[r2SCAN+rVV10] CuGdBaSe3 [Cmcm]: elastic tensor component C44 = 12.0 GPa, elastic tensor component C55 = 30.9 GPa, elastic tensor component C66 = 42.8 GPa
[r2SCAN+U] Co2NaF5 [Cmcm]: elastic tensor component C11 = 129 GPa, elastic tensor component C12 = 69.2 GPa, elastic tensor component C13 = 49.0 GPa, elastic tensor component C22 = 93.3 GPa, elastic tensor component C23 = 45.7 GPa, elastic tensor component C33 = 130 GPa